Computed values

Calculations on orthorhombic Cs2GaTiBr6 (Immm, No. 71) with r2SCAN+U+rVV10 yield a calculated bandgap energy of 1.68 eV. With hybrid DFT (HSE06), we obtain for MgZrCo (Cmcm) (at 9 GPa) a calculated bandgap energy of 0.00 eV.